Simulation summary

LTB (Li2B4O7) [#110] was studied in HSE06+D3, where its energy of formation equals -2.5 eV per atom. In experiments on it, the formation enthalpy is -3377 kJ/mol (tetragonal).
Within PBEsol, Lu2SiSe [#166] is found to have an energy of formation of -1.2 eV per atom.
Within r2SCAN, Sr2TiSnO6 [#12] is found to have an energy of formation of -3.0 eV per atom.
Cd3Zn5O8 [#156] was studied in PBEsol, where its energy of formation equals -1.3 eV per atom.
Within HSE06, Cs3TaO4 [#121] is found to have an energy of formation of -2.2 eV per atom.
Cs2U2HfTiTe10 [#10] was studied in HSE06 (remark: doubtful: it includes the strain energy of another functional's geometry), where its energy of formation equals -1.1 eV per atom.
Tl2PbO4 [#227] was studied in r2SCAN, where its energy of formation equals -0.9 eV per atom.
Within r2SCAN+rVV10, Sr3As4O12Br2 [#148] is found to have an energy of formation of -2.0 eV per atom.
Ca2LaPt2PdSn3 [#38] was studied in HSE06, where its energy of formation equals -1.0 eV per atom.
Within LAK, strontium lithium nitridoaluminate (LiSrAl3N4) [#2] is found to have an energy of formation of -1.3 eV per atom.
BaPd2Si4 [#139] was studied in r2SCAN, where its energy of formation equals -0.5 eV per atom.
YZrO3 [#5] was studied in r2SCAN, where its energy of formation equals -3.6 eV per atom.
Sn2BiSbSe5 [#36] was studied in SCAN (remark: doubtful: it includes the strain energy of another functional's geometry), where its energy of formation equals -0.2 eV per atom.
Within RPA@PBEsol, Co2NiAl3 [#123] (remark: doubtful: it includes the strain energy of another functional's geometry) is found to have an energy of formation of -0.5 eV per atom.
Rb2CdCl2Br2 [#139] was studied in HSE06, where its energy of formation equals -1.7 eV per atom.
Within HSE06, Ba2Sc2P2N [#139] (remark: doubtful: it includes the strain energy of another functional's geometry) is found to have an energy of formation of -1.5 eV per atom.
Within r2SCAN, Sc6Co5Al7 [P63/mcm] is found to have an energy of formation of -0.5 eV per atom.
Within r2SCAN, Yb4(AsO2)2(AsO3)(AsO4) [#1] is found to have an energy of formation of -2.2 eV per atom.
Within r2SCAN, Lu3C2 [#164] is found to have an energy of formation of -0.6 eV per atom.
Within HSE06, NaLiMnI3Br [#1] is found to have an energy of formation of -1.3 eV per atom.
Within r2SCAN, Na2TaVS4 [P-6] is found to have an energy of formation of -1.3 eV per atom.
Within r2SCAN, Cd2BeO3 [#36] is found to have an energy of formation of -1.7 eV per atom.
Within SevenNet-l3i5 (machine-learned potential), MgAl2PbO6 [#164] (remark: doubtful: it includes the strain energy of another functional's geometry) is found to have an energy of formation of -2.1 eV per atom.
YSc2InN4 [#47] was studied in PBEsol, where its energy of formation equals -1.4 eV per atom.